Computed values

Within r²SCAN+rVV10, melt-quenched amorphous Si$_{0.35}$Ba$_{0.33}$Al$_{0.32}$O$_{1.02}$N$_{0.32}$ (remark: a learned potential made the glass) is found to have a Cahill-Pohl minimum thermal conductivity at 300 K of 0.87 W/(m K), a Cahill-Pohl minimum thermal conductivity at high temperature of 0.97 W/(m K), a longitudinal speed of sound of 5.15 km/s and a transverse speed of sound of 2.79 km/s.
Within r2SCAN, Ti4AuSiN2 in #187 is found to have a plasma frequency of 3.34 eV, a rms Fermi velocity of 3.72 ×10⁵ m/s, a resistivity times mean free path of 18.2 ×10⁻¹⁶ Ω m², a lowest plasma frequency of 1.76 eV, a highest plasma frequency of 3.89 eV and a resistivity times mean free path along best axis of 13.5 ×10⁻¹⁶ Ω m².
Within r²SCAN with HSE06 band edges, N replacing O (N$_\text{O}$) in O$_{12}$TeY$_{6}$ in R$\bar{3}$ (site 18f at 0.04 0.18 0.89) is found to have a transition level above valence band (+1/0) of 1.10 eV, a transition level below conduction band (+1/0) of 3.65 eV, a transition level above valence band (0/-1) of 2.04 eV and a transition level below conduction band (0/-1) of 2.70 eV.
Within r²SCAN+rVV10, tetragonal V$_{3}$B$_{2}$(100) on a tetragonal ZnF$_{2}$(101) substrate (remark: this method failed a lab check: work of separation) is found to have a work of separation of 2.25 J/m².
Within r²SCAN+rVV10, Cd2P2Se6 in R-3 is found to have an elastic constant (C15) of 2.7 GPa.
CoGeMn$_{2}$ in Imm2 was studied in r2SCAN (remark: metallic, and in good metals electrons carry most of the heat), where its bulk over shear modulus equals 2.64, its longitudinal sound speed equals 4.74 km/s, its transverse sound speed equals 2.38 km/s, its mean sound speed equals 2.67 km/s, its Debye temperature equals 337 K and its minimum lattice thermal conductivity equals 0.95 W/(m K).
FeMgO$_{6}$Si$_{2}$ in C2/c was studied in r²SCAN+U, where its elastic constant (C44) equals 68.9 GPa, its elastic constant (C55) equals 60.8 GPa, its elastic constant (C66) equals 34.6 GPa, its elastic constant (C15) equals 24.4 GPa, its elastic constant (C25) equals 5.8 GPa and its elastic constant (C35) equals 2.7 GPa.
Cl$_{6}$CuRhTl in C2 was studied in r²SCAN+rVV10, where its effective density of valence states at 300 K equals 1e+20 per cm³, its distance to the next valence band of its spin equals 0.21 eV and its distance to the valence top of the other spin equals 0.18 eV.
Within rSCAN, Au$_{4}$InPd$_{7}$ in P$\bar{4}$3m is found to have an energy of formation of 0.19 eV/atom.
Within PBEsol, Ba$_{2}$LaNbO$_{6}$ in I4/m (+0.8% uniaxial strain along [100]) (remark: without LO-TO splitting) is found to have a top optical phonon of 757 cm-1.
Within r2SCAN, the 119Sn Mössbauer parameters of AlSnZr$_{6}$ in P$\bar{6}$m2 is found to have an isomer shift against CaSnO3 or SnO2 (Sn) of 1.51 mm/s, a quadrupole splitting (Sn) of 0.02 mm/s, a field gradient Vzz (Sn) of -0.29 ×10²¹ V/m² and a field gradient's asymmetry (Sn) of 0.00.
Au$_{2}$Mn in I4/mmm was studied in r2SCAN, where its vibrational free energy (50 K) equals 20 meV/atom, its vibrational free energy (100 K) equals 13 meV/atom, its vibrational free energy (200 K) equals -15 meV/atom, its vibrational free energy (298 K) equals -55 meV/atom, its vibrational free energy (600 K) equals -220 meV/atom and its vibrational free energy (1000 K) equals -499 meV/atom.
Within r2SCAN, Al$_{8}$Ga$_{2}$Hf in Immm is found to have a calculated band gap with spin-orbit coupling of 0.00 eV.
Within r2SCAN, AgCaMg$_{5}$Sr in Pm is found to have a density of 2.748 g/cm³, a mean distance to the nearest neighbour of 3.009 Å, a lattice constant a of 5.854 Å, a lattice constant b of 5.136 Å, a lattice constant c of 7.221 Å and a β of the conventional cell of 96.31 °.
As replacing Si (As$_\text{Si}$) in wurtzite CSi was studied in r²SCAN with HSE06 band edges (remark: further charges may be stable), where its transition level above valence band (+1/0) equals 3.12 eV and its transition level below conduction band (+1/0) equals 0.05 eV. In the lab, CSi (4H, P63mc) shows a defect level below the conduction band of 67 meV (for As, donor, hexagonal site, Hall effect) and a defect level below the conduction band of 0.127 eV (for As, donor, cubic site).
S$_{3}$SeZn$_{4}$ in R3m (at 600 K) was studied in r2SCAN, where its median free path (heat carriers) equals 100 nm, its median speed (heat carriers) equals 2.6 km/s and its median lifetime (heat carriers) equals 37 ps.
SnV$_{2}$ (110) in I4/mmm (9.1 Å film) was studied in PBEsol, where its surface energy equals 1.65 J/m2.
Within a learned potential, melt-quenched amorphous La$_{2}$O$_{3}$-SiO$_{2}$-Al$_{2}$O$_{3}$ (38.7 mol% SiO$_{2}$ and 16.1 mol% Al$_{2}$O$_{3}$, balance La$_{2}$O$_{3}$) is found to have a density of 4.894 g/cm³, a number density of 66.665 atoms/nm³ and a mean coordination of the cations of 5.788.
Ti3NbC4 in Cmmm was studied in r²SCAN+rVV10, where its bulk modulus equals 280 GPa.
Within r²SCAN+U, Ca$_{2}$Mn$_{2}$O$_{12}$Si$_{3}$ in I4$_{1}$/acd is found to have a nearest neighbours (Si–O) of 1.62 Å, a nearest neighbours (Mn–O) of 1.89 Å and a nearest neighbours (Ca–O) of 2.29 Å.
Fd-3m Ca2Ta2O7(100) on I4/mmm Ca4P2O(001) was studied in r²SCAN+rVV10 with HSE06 band edges, where its valence offset (film less substrate) equals -2.13 eV and its conduction offset (film less substrate) equals -0.46 eV.
C$_{6}$H$_{8}$BaN$_{6}$O$_{8}$ in P$\bar{1}$ was studied in r²SCAN+rVV10, where its shear modulus equals 10.8 GPa, its Young's modulus equals 29.0 GPa, its Poisson ratio equals 0.35, its density equals 2.58 g/cm³, its hydrostatic bulk modulus equals 24.0 GPa and its universal anisotropy index equals 20.
Within r²SCAN+rVV10, amorphous Hf39Zr27La26Al8 oxynitride with 42% N (remark: a learned potential made the glass) is found to have an electronic dielectric constant of 5.46 and a static dielectric constant of 25.8.
Within r2SCAN, MgV6P4 in P-6m2 is found to have a Curie temperature of 457 K, a mean field temperature of 760 K, a Curie Weiss temperature of -121 K and a magnon bandwidth of 506 meV.